Computed values

monoclinic NdFeGe2 in P2_1/m / DFT-LDA / unit cell volume 141.0 Å³ / number of atoms in the cell 8 / volume per atom 17.62 Å³
orthorhombic YRhIr2B2 in Cmmm / r2SCAN meta-GGA / cell volume (12 atoms) 159.2 Å³ / volume per atom 13.27 Å³
cubic V3RuN in Pm-3m / DFT (PBEsol) / cell volume 58.06 Å³ / number of formula units Z 1 / volume per atom 11.61 Å³
hcp Ag in P6_3/mmc / DFT-LDA / cell volume (2 atoms) 31.97 Å³
hexagonal HfWN2 in P6_3/mmc / r2SCAN meta-GGA / volume of the unit cell (8 atoms) 87.04 Å³
CaYZn2 in Fm-3m / HSE12s+SOC / cell volume V (16 atoms) 387.1 Å³
tetragonal CaAg6Sb2 in P4/mmm / r2SCAN meta-GGA / conventional cell volume 194.6 Å³ / number of formula units Z 1 / volume per atom 21.63 Å³
monoclinic CaO2 in C2/c / DFT-LDA / volume of the unit cell 143.7 Å³ / number of atoms in the cell 12
rhombohedral MgAl2GeO6 in R-3 / DFT (PBEsol) / unit cell volume (hexagonal axes, Z = 3) 301.5 Å³ / volume per atom 10.05 Å³
monoclinic K7LiSc8Cl16F16 in C2 / r2SCAN meta-GGA / conventional cell volume (96 atoms) 2107 Å³
SnO2 in P42/nmc / r2SCAN meta-GGA / cell volume V (Z = 2) 68.40 Å³ / volume per atom 11.40 Å³
TiMo2Pt in P42/mmc / EAM (force field) / volume of the conventional unit cell 130.9 Å³ / number of atoms in the cell 8